Simulation summary

Task: estimate the the study of a defect (r2SCAN+rVV10, against HSE06's band edges) result for an interstitial H atom in ZnCd$_{2}$S$_{3}$ [Cmc2$_{1}$, no. 36].
Answer: defect formation energy at mid-gap under the most favorable growth conditions 1.58 eV

Q: What does the study of a defect (r2SCAN, against HSE06's band edges) give for Al-site Be in Al$_{2}$H$_{3}$F$_{3}$ [R$\bar{3}$, no. 148]?
A: The defect formation energy at mid-gap under the most favorable growth conditions is 1.21 eV.